DFT results

| crystal | symmetry | system | theory | remark | result |
|---|---|---|---|---|---|
| jadeite (AlNaSi₂O₆) | - | compare: mixture | PBEsol against the same mixture | - | PBEsol decomposition energy ΔE_decomp (compound minus competing-phase mixture) -12 meV per atom |
| PtMgLiGe | F4̄3m, cubic | - | r²SCAN | - | minimum plasma frequency over polarization directions 6.44 eV; fraction of incident solar radiation absorbed by a flat surface 38 %; LSPR quality factor −ε′/ε″ (λ = 633 nm) 0.96; spectral reflectance at 633 nm 51 %; visible light transmission (VLT) at 10 nm film thickness 75 % |
| HgPd₆Gd | Fm3̄m, cubic | - | r²SCAN | - | density 12.35 g/cm^3; E_hull (compound itself excluded from the hull) 24 meV per atom; cohesive energy (E_coh) 4.12 eV per atom; density of states at the Fermi energy 0.52 per eV per atom |
| Os₄Zr₃Hf | I4/mmm, tetragonal | - | r²SCAN | - | ΔE_f -0.7 eV per atom |
| MnCdO₂ | I4̄2d, tetragonal | - | r²SCAN+U | - | density 5.62 g/cm^3; E_hull (compound itself excluded from the hull) 57 meV per atom |
| In₃PAsSb | Imm2, orthorhombic | - | PET-OMAD-S (machine-learned potential) | - | wavenumber of the lowest-lying optical phonon at the Brillouin zone centre (negative if imaginary) 42.04 cm^-1 |
| LiYAsH | P-6m2 | - | r²SCAN | - | magnetic moment 0.0 μB/atom |
| SnO with Na impurities at 10^16.3 cm⁻³, grown at 300 °C under conditions corresponding to 1 on a scale from anion-poor (0) to anion-rich (1) | - | - | VASP (PBEsol) | an upper limit | base-10 logarithm of the compensating charge per cubic centimeter 12 |